Simulation summary

We ran DFT (PBEsol) on ScIrSi3 (space group I4mm) and found that its volume of the conventional unit cell (10 atoms) is 160.3 Å³. When AlIn3P4 (space group P-43m) is calculated with DFT (PBE), the unit cell volume (8 atoms) is 198.7 Å³. When CaVZnF6 (space group P312) is calculated with HSE06 hybrid DFT, the unit cell volume is 121.1 Å³ and the number of formula units Z is 1. When CuNi2Al3 (space group P4/mmm) is calculated with MS-PBEl, the unit cell volume is 73.29 Å³ and the number of atoms in the cell is 6.